Compound, Symmetry, System, Functional, Result
K2SnBi2, C2/m, -, r2SCAN+rVV10, ΔE_hull 21 meV/atom; cohesive energy 2.46 eV/atom; DOS at EF 0.05 per eV per atom; bare linear specific-heat coefficient γb 0.55 mJ/(mol K²); density 5.56 g/cm^3; heat of formation with spin-orbit effects included -0.376 eV/atom
ordered LaSn2.5Ge0.5, I4mm, -, DFT-r2SCAN, ΔE_hull 39 meV/atom; cohesive energy 4.03 eV/atom; DOS at EF 0.41 per eV per atom; bare linear specific-heat coefficient γb 3.88 mJ/(mol K²); density 7.23 g/cm^3; heat of formation with spin-orbit effects included -0.526 eV/atom
V2NiAl2B2, Cmmm, -1% biaxial strain in the (001) plane, PBEsol+DMFT, electronic specific heat coefficient 12.208 mJ/(mol K²)
Hf3Zr3PdSb2, P-62m, -, PBEsol+DMFT, electronic specific heat coefficient 13.761 mJ/(mol K²)
Ti8ZnBi2, C2/m, -, DFT-r2SCAN, ΔE_hull 62 meV/atom; cohesive energy 4.08 eV/atom; DOS at EF 0.52 per eV per atom; bare linear specific-heat coefficient γb 13.6 mJ/(mol K²); density 7.04 g/cm^3; heat of formation with spin-orbit effects included -0.108 eV/atom
Ca4MnF10, R-3m, -, r2SCAN+U, phonon contribution to the entropy (T = 50 K) 16 J/(mol K); phonon contribution to the entropy (T = 100 K) 78 J/(mol K); phonon contribution to the entropy (T = 200 K) 230 J/(mol K); phonon contribution to the entropy (T = 298 K) 352 J/(mol K); phonon contribution to the entropy (T = 600 K) 596 J/(mol K); phonon contribution to the entropy (T = 1000 K) 782 J/(mol K)
Tm3Mg2Al2, Cmmm, -, DFT-r2SCAN, ΔE_hull 34 meV/atom; DOS at EF 0.68 per eV per atom; bare linear specific-heat coefficient γb 11.27 mJ/(mol K²); density 6.06 g/cm^3
YSc2In3, P4/mmm, -, DFT-r2SCAN, ΔE_hull 41 meV/atom; cohesive energy 3.77 eV/atom; DOS at EF 0.41 per eV per atom; bare linear specific-heat coefficient γb 5.76 mJ/(mol K²); density 6.12 g/cm^3